Compound & Space group & Theory & Remark & Result \\
\hline
In4AlAs5 & Cm & PBEsol & - & unit-cell volume 540.8 Å³; number of formula units Z 2 \\
Sr2AuAl7 & P-4m2 & MACE-MPA-0 (machine-learned potential) & - & unit-cell volume (10 atoms) 217.8 Å³; volume per atom 21.78 Å³ \\
ZrGe4SiN8 & R3m & SCAN+rVV10 & - & unit-cell volume (hexagonal axes, Z = 3) 433.5 Å³ \\
Ba3SrHf2S8 & C2 & r²SCAN & - & unit-cell volume (28 atoms) 850.0 Å³ \\
InSbSe2Te & R3m & LDA & - & unit-cell volume (hexagonal axes, Z = 3) 399.4 Å³ \\
Ca2CoZnO2Se2 & P3m1 & PBEsol & not the ground state & unit-cell volume (Z = 1) 142.2 Å³; volume per atom 17.77 Å³ \\
PtGe & R-3m & PBEsol & - & unit-cell volume (hexagonal axes) 208.1 Å³; number of formula units Z 6 \\
B & Pnnm & r²SCAN & - & unit-cell volume (28 atoms) 195.4 Å³ \\
Mg3Sc2Si3O12 & Pnma & r²SCAN & - & unit-cell volume (80 atoms) 896.8 Å³; volume per atom 11.21 Å³ \\
CdHg3MgSe5 & Imm2 & HSE06 & - & unit-cell volume (20 atoms) 574.8 Å³ \\
MgZrIrCu & F-43m & LDA & - & unit-cell volume (16 atoms) 250.2 Å³; volume per atom 15.64 Å³ \\
LiCu3 & Pm-3m & r²SCAN & - & unit-cell volume (Z = 1) 46.12 Å³ \\
MgInSiN3 & Cc & r²SCAN & - & unit-cell volume (Z = 4) 290.0 Å³ \\
Au2InBi2 & P63/mmc & PET-OMAD-S (machine-learned potential) & - & unit-cell volume (10 atoms) 257.9 Å³ \\
Ti2Ga & P63/mmc & PBEsol & - & unit-cell volume 93.42 Å³; number of formula units Z 2 \\
Ti2Au2C & R-3m & PBEsol & - & unit-cell volume (hexagonal axes) 214.2 Å³; number of formula units Z 3; volume per atom 14.28 Å³ \\